Simulation summary

Formula; Symmetry; System; Functional; Result
N2OSrW; Pca21, #29; -; r2SCAN; "Cv (T = 50 K) 19.5 J/(mol K); Cv (T = 100 K) 46.5 J/(mol K); Cv (T = 200 K) 79.0 J/(mol K); Cv (T = 298 K) 95.5 J/(mol K); Cv (T = 600 K) 114.5 J/(mol K); Cv (T = 1000 K) 121.0 J/(mol K)"
AlB6O18ScSr6; R-3, #148; -; r2SCAN, harmonic; "r2SCAN first phonon gap ω_top/ω_bottom (no gap = 1) 1.18; r2SCAN ZPE 90.9 meV atom⁻¹; DFT (r2SCAN) vibrational entropy at T = 298 K 550 J/(mol K)"
CoNbTa; P4/mbm, #127; periodic 1/1 multilayer; PBEsol+DMFT; γ 7.287 mJ/(mol K²)
Nb3PbS6; P63/mcm, #193; -; r2SCAN; "energy above the convex hull 0.0 meV atom⁻¹; atomization energy per atom 5.22 eV/atom; D(E_F) 0.30 per eV per atom; bare Sommerfeld coefficient 7.0 mJ/(mol K²); ρ 5.12 g/cc; ΔE_f with SOC -1.208 eV/atom"